Simulation summary

## TiSe2 [Pnma]
r2SCAN+rVV10 results
density ρ: 5.099 g/cm³
avg. NN distance rNN: 2.502 Å
lattice parameter a: 11.58 Å
b-axis lattice constant: 3.562 Å
cell parameter along the c axis: 6.501 Å
shortest Ti nearest-neighbor distance: 2.499 Å
measured: TiSe2 (hexagonal, P-3m1): density 5.26 g/cm³

## amorphous silicon aluminum oxynitride (Al/(Si+Al) = 0.22, N/(N+O) = 0.62)
r2SCAN+rVV10 results
remark: a learned potential made the glass
density ρ: 2.919 g/cm³
Young's modulus: 184.942 GPa
mean coordination of the cations: 4.045
average bond length: 1.742 Å
energy of formation ΔEf: -1.740 eV/atom